DFT results

Compound, Space group, Theory, Result
Hf₂PdGa, Amm2, r²SCAN, per-atom electron population of the occupied Ga(4p) states 2.5; centroid of the occupied Ga 4p PDOS (EF = 0) -2.78 eV
Ba₂NiRuO₆, R3̄m, r²SCAN+U, per-atom electron population of the occupied Ba(5p) states 5.9; centroid of the occupied Ba 5p PDOS (EF = 0) -11.16 eV; per-atom electron population of the occupied Ni(3d) states 8.2; centroid of the occupied Ni 3d PDOS (EF = 0) -3.41 eV; per-atom electron population of the occupied Ru(4d) states 5.5; centroid of the occupied Ru 4d PDOS (EF = 0) -4.85 eV
ZnVP₂O₇, P1̄, r²SCAN+U, per-atom electron population of the occupied O(2p) states 4.9; occupied O 2p band center relative to the valence band maximum -6.05 eV
Sr2Pt4In3Bi, P-4m2, r²SCAN, per-atom electron population of the occupied Pt(5d) states 9.2; centroid of the occupied Pt 5d PDOS (EF = 0) -3.06 eV; per-atom electron population of the occupied In(5s) states 1.4; centroid of the occupied In 5s PDOS (EF = 0) -5.85 eV; per-atom electron population of the occupied In(5p) states 2.2; centroid of the occupied In 5p PDOS (EF = 0) -3.03 eV
Y₆Ru₂In, Immm, r²SCAN, per-atom electron population of the occupied In(5p) states 2.6; centroid of the occupied In 5p PDOS (EF = 0) -1.70 eV
SrLaIn₂, Pmmm, r²SCAN, per-atom electron population of the occupied In(5p) states 2.3; centroid of the occupied In 5p PDOS (EF = 0) -1.31 eV
ScHfAg₄, P4/mmm, r²SCAN, per-atom electron population of the occupied Sc(3d) states 1.9; centroid of the occupied Sc 3d PDOS (EF = 0) -2.07 eV; per-atom electron population of the occupied Hf(5d) states 3.2; centroid of the occupied Hf 5d PDOS (EF = 0) -2.32 eV; per-atom electron population of the occupied Ag(4d) states 9.7; centroid of the occupied Ag 4d PDOS (EF = 0) -5.43 eV
LaNi₂Sn₂, P2₁/m, r²SCAN, per-atom electron population of the occupied La(5d) states 2.2; centroid of the occupied La 5d PDOS (EF = 0) -2.44 eV; per-atom electron population of the occupied La(4f) states 0.2; centroid of the occupied La 4f PDOS (EF = 0) -1.61 eV; per-atom electron population of the occupied Ni(3d) states 8.9; centroid of the occupied Ni 3d PDOS (EF = 0) -1.75 eV
Bi₈Ti₄O₂₁, C2, r²SCAN, per-atom electron population of the occupied Bi(6s) states 1.7; occupied Bi 6s band center relative to the valence band maximum -8.17 eV; per-atom electron population of the occupied Bi(6p) states 1.3; occupied Bi 6p band center relative to the valence band maximum -3.69 eV; per-atom electron population of the occupied Ti(3d) states 2.0; occupied Ti 3d band center relative to the valence band maximum -3.13 eV
TlNbO3, R-3, r²SCAN+rVV10, per-atom electron population of the occupied O(2p) states 4.8; occupied O 2p band center relative to the valence band maximum -3.31 eV
YAu₂Si₂, P4/nmm, r²SCAN, per-atom electron population of the occupied Y(4d) states 2.2; centroid of the occupied Y 4d PDOS (EF = 0) -3.00 eV; per-atom electron population of the occupied Au(5d) states 9.5; centroid of the occupied Au 5d PDOS (EF = 0) -6.12 eV; per-atom electron population of the occupied Si(3p) states 3.1; centroid of the occupied Si 3p PDOS (EF = 0) -4.24 eV
Li₆CaCeO₆, P3̄1c, r²SCAN, per-atom electron population of the occupied Ce(5d) states 1.6; occupied Ce 5d band center relative to the valence band maximum -2.02 eV; per-atom electron population of the occupied Ce(4f) states 0.9; occupied Ce 4f band center relative to the valence band maximum -0.67 eV; per-atom electron population of the occupied O(2p) states 5.2; occupied O 2p band center relative to the valence band maximum -1.14 eV
NiRuPt₁₄, Amm2, r²SCAN, per-atom electron population of the occupied Ni(3d) states 8.6; centroid of the occupied Ni 3d PDOS (EF = 0) -2.34 eV; per-atom electron population of the occupied Ru(4d) states 7.1; centroid of the occupied Ru 4d PDOS (EF = 0) -3.08 eV; per-atom electron population of the occupied Pt(5d) states 8.9; centroid of the occupied Pt 5d PDOS (EF = 0) -3.48 eV
Hg₃SbI₃, Pm, r²SCAN+rVV10, per-atom electron population of the occupied Hg(5d) states 9.9; occupied Hg 5d band center relative to the valence band maximum -6.64 eV; per-atom electron population of the occupied Sb(5s) states 1.8; occupied Sb 5s band center relative to the valence band maximum -9.20 eV; per-atom electron population of the occupied Sb(5p) states 3.8; occupied Sb 5p band center relative to the valence band maximum -2.39 eV
Ba₃Y₂MoO₉, C2/c, r²SCAN, per-atom electron population of the occupied O(2p) states 5.0; occupied O 2p band center relative to the valence band maximum -1.61 eV
BaZn₂SnSi, I4mm, r²SCAN, per-atom electron population of the occupied Ba(5p) states 6.0; centroid of the occupied Ba 5p PDOS (EF = 0) -13.88 eV; per-atom electron population of the occupied Zn(3d) states 10; centroid of the occupied Zn 3d PDOS (EF = 0) -7.70 eV; per-atom electron population of the occupied Sn(5s) states 1.6; centroid of the occupied Sn 5s PDOS (EF = 0) -7.74 eV